Computed values

YSc2GaN4 (Cmmm) (-1.6% biaxial strain in the (001) plane) was studied in DFT-PBEsol, where its lowest Γ-point phonon frequency excluding acoustic modes (imaginary reported as negative) equals 99.23 cm-1. Fe3PtCo2 intermetallic (Cmmm) was studied in PET-OMat-S (machine-learned potential), where its lowest Γ-point phonon frequency excluding acoustic modes (imaginary reported as negative) equals 121.6 cm-1. Within PET-MAD-S 1.6 (machine-learned potential), SnSi5 (tin silicide) (P3m1) is found to have a lowest Γ-point phonon frequency excluding acoustic modes (imaginary reported as negative) of 69.01 cm-1, an average lattice thermal conductivity at 300 K of 43.74 W/m-K, a lattice contribution to the thermal conductivity normal to the c axis at 300 K of 54.47 W/m-K, a κ_ph ∥ c at 300 K of 22.27 W/m-K and an average lattice thermal conductivity of the isotopically pure crystal at 300 K of 48.19 W/m-K. Within PET-OMAD-S+D3(BJ) (machine-learned potential), MgZn3W4O16 (P2) is found to have a lowest Γ-point phonon frequency excluding acoustic modes (imaginary reported as negative) of 89.23 cm-1. B20 cobalt monosilicide (+2.4% uniaxial strain along [110]) was studied in DFT-PBEsol, where its lowest Γ-point phonon frequency excluding acoustic modes (imaginary reported as negative) equals 191.0 cm-1. CaCo2Si2 (calcium cobalt silicide) (I4/mmm) (+1.2% biaxial strain in the (001) plane) was studied in DFT-r2SCAN, where its lowest Γ-point phonon frequency excluding acoustic modes (imaginary reported as negative) equals 211.3 cm-1. Within DFT-PBEsol, ScMo2Al4 (I4/mmm) is found to have a lowest Γ-point phonon frequency excluding acoustic modes (imaginary reported as negative) of 138.5 cm-1, a ρ_ph(300 K) in the ab plane of 17.70 uOhm cm, a c-axis resistivity due to electron-phonon scattering at 300 K of 29.97 uOhm cm, a λ_e-ph of 0.254 and an electron mean free path at 300 K of 8.237 nm. Within PET-OMat-S (machine-learned potential), MoNi intermetallic (P4/nmm) is found to have a lowest Γ-point phonon frequency excluding acoustic modes (imaginary reported as negative) of 38.02 cm-1. Zr4Te5S (C2/m) was studied in PET-OMAD-S (machine-learned potential), where its lowest Γ-point phonon frequency excluding acoustic modes (imaginary reported as negative) equals 55.52 cm-1. Within GFN1-xTB (tight binding), Ga3AlN4 (gallium aluminum nitride) (I-42m) (-1.5% uniaxial strain along [001]) is found to have a lowest Γ-point phonon frequency excluding acoustic modes (imaginary reported as negative) of 127.1 cm-1. Within PET-MAD-S 1.6 (machine-learned potential), Zr3Ir2RhAl3 intermetallic (P-62m) is found to have a lowest Γ-point phonon frequency excluding acoustic modes (imaginary reported as negative) of 122.5 cm-1. Within DFT-HSE06, Ba4MgCd intermetallic (P4/mmm) is found to have a lowest Γ-point phonon frequency excluding acoustic modes (imaginary reported as negative) of 25.10 cm-1. In2N (indium nitride) (R-3m) was studied in DFT-r2SCAN, where its lowest Γ-point phonon frequency excluding acoustic modes (imaginary reported as negative) equals 36.34 cm-1. Ca3AlGa2Si2NbO14 (C2) (+1% uniaxial strain along [100]) was studied in DFT-PBEsol, where its lowest Γ-point phonon frequency excluding acoustic modes (imaginary reported as negative) equals 52.27 cm-1, its average high-frequency dielectric constant equals 3.561 and its static refractive index n(0) averaged over directions equals 1.887. Within DFT-PBEsol, GaAl3As3Sb (P3m1) (-1.2% biaxial strain in the (0001) plane) is found to have a lowest Γ-point phonon frequency excluding acoustic modes (imaginary reported as negative) of 41.26 cm-1. Within DFT-r2SCAN, LaPtSb (lanthanum platinum antimonide) (P3m1) is found to have a lowest Γ-point phonon frequency excluding acoustic modes (imaginary reported as negative) of 48.22 cm-1. Within PET-OMat-S (machine-learned potential), LiCa2AgBr6 (lithium calcium silver bromide) (R3) (+4.5% uniaxial strain along [1-100]) is found to have a lowest Γ-point phonon frequency excluding acoustic modes (imaginary reported as negative) of 29.57 cm-1. Within HISS, CaPtGeSi2 (I4mm) is found to have a lowest Γ-point phonon frequency excluding acoustic modes (imaginary reported as negative) of 107.8 cm-1. PdAlTe4 (palladium aluminum telluride) (C2/m) (-1.6% biaxial strain in the (001) plane) was studied in DFT-PBEsol, where its lowest Γ-point phonon frequency excluding acoustic modes (imaginary reported as negative) equals 62.65 cm-1. Within DFT-PBEsol, ScZr2 intermetallic (I4/mmm) is found to have a lowest Γ-point phonon frequency excluding acoustic modes (imaginary reported as negative) of 78.76 cm-1. Within DFT-PBEsol, In2Al3P5 (indium aluminum phosphide) (Imm2) is found to have a lowest Γ-point phonon frequency excluding acoustic modes (imaginary reported as negative) of 60.27 cm-1, an average high-frequency dielectric constant of 9.271, an average lattice thermal conductivity at 300 K of 24.16 W/m-K, an average lattice thermal conductivity of the isotopically pure crystal at 300 K of 24.20 W/m-K and a static refractive index n(0) averaged over directions of 3.045. Within DFT-PBEsol, TlScF6 (thallium scandium fluoride) (R-3) (+2.4% uniaxial strain along [0001]) is found to have a lowest Γ-point phonon frequency excluding acoustic modes (imaginary reported as negative) of 84.00 cm-1, an average high-frequency dielectric constant of 2.554, a static refractive index n(0) averaged over directions of 1.598 and a birefringence (n_e − n_o) of 0.036. Within DFT (LDA), CsRb2At3 (P-3m1) is found to have a lowest Γ-point phonon frequency excluding acoustic modes (imaginary reported as negative) of 35.08 cm-1. Within MACE-MPA-0 (machine-learned potential), Rb2Li2SiO4 (C2/m) is found to have a lowest Γ-point phonon frequency excluding acoustic modes (imaginary reported as negative) of -278.8 cm-1.